DFT results

crystal, symmetry, case, method, remark, result
tetragonal LaMgAg2Al, I-4m2, -, r²SCAN, -, interband ε2 (0.5 eV) 80; interband ε2 (0.75 eV) 54; interband ε2 (1 eV) 25; interband ε2 (1.25 eV) 18; interband ε2 (1.5 eV) 13; interband ε2 (2 eV) 12
cubic LaZnCu4, F-43m, constrained to the LaAuCu4 lattice, r²SCAN, -, "density of states within about 0.2 eV of the Fermi level 0.469 states/eV per atom; Drude plasma energy (mean over directions) 4.335 eV; resistivity times mean free path, ρλ (mean over directions) 12.92 10⁻¹⁶ Ω m²"
hexagonal Y3RuAl3Sn2, P-62m, -, HSE03, -, calculated band gap 0.00 eV
monoclinic FrRbAt2O6, Pm, -, r²SCAN, -, mean Bader charge (Fr) 0.87 e; mean Bader charge (Rb) 0.88 e; mean Bader charge (At) 2.67 e; mean Bader charge (O) -1.18 e
monoclinic CsRb(O2)Cl, Cm, -, r2SCAN+rVV10, -, effective density of valence states at 300 K 2.3e+20 per cm³; distance to the next valence band of its spin 2.50 eV; distance to the valence top of the other spin 0.48 eV
monoclinic magnesium niobate, C2/m, -, PBEsol, -, shear modulus (Hill average) 46.70 GPa; Young's modulus (Hill average) 123.0 GPa; Poisson's ratio (Hill average) 0.317; longitudinal speed of sound in a polycrystal 6.162 km/s; transverse speed of sound in a polycrystal 3.192 km/s
orthorhombic Sc3Mn2PtGe3, Amm2, -, r²SCAN, "metallic, and in good metals electrons carry most of the heat", bulk over shear modulus 1.57; longitudinal sound speed 5.32 km/s; transverse sound speed 3.12 km/s; mean sound speed 3.46 km/s; Debye temperature 399 K; minimum lattice thermal conductivity 0.97 W/(m K)
Sc2NiGeSi, C2/m, -, r²SCAN, -, field gradient Vzz (Ni) 2.16 ×10²¹ V/m²; field gradient's asymmetry (Ni) 0.73; quadrupole coupling size (Ni) 8.46 MHz; highest NQR line (Ni) 4.59 MHz; field gradient Vzz (Ge) 9.95 ×10²¹ V/m²; field gradient's asymmetry (Ge) 0.43
orthorhombic GaAl4N5, Immm, -, PBEsol, -, transverse speed of sound in a polycrystal 6.550 km/s; elastic Debye temperature 1052 K
Yb5Ni4Ge10, P4/mbm, -, r²SCAN, -, formation energy -0.62 eV per atom
cubic TiFe4Pd, F-43m, -, r2SCAN with spin–orbit coupling, -, "orbital moments (spins along a, Ti) -0.026 μB; orbital moments (spins along a, Fe) 0.042 μB; orbital moments (spins along a, Pd) 0.050 μB"
tetragonal Ti3Al5, P4/mmm, -, r²SCAN, -, reflectance (450 nm) 50 %; reflectance (550 nm) 52 %; reflectance (633 nm) 56 %; reflectance (650 nm) 56 %
orthorhombic In2AlN3, Cmc21, -, "r2SCAN+rVV10, without spin-orbit coupling, averaged at 300 K, over all directions", -, mean hole mass 1.80 mₑ
orthorhombic Na2Sb2HTe2O12F, Imm2, -, r²SCAN, -, calculated least direct gap 2.09 eV
orthorhombic V5Zn, Cmmm, -, r²SCAN, -, electron-phonon coupling constant λ 0.748; electrons' mean free path at 300 K 2.082 nm
trigonal Hg4SSe3, P3m1, -, PET-OMAD-S (machine-learned potential), -, elastic constant C44 11.63 GPa; Poisson's ratio (Hill average) 0.382; longitudinal speed of sound in a polycrystal 2.938 km/s; transverse speed of sound in a polycrystal 1.286 km/s; elastic Debye temperature 142.5 K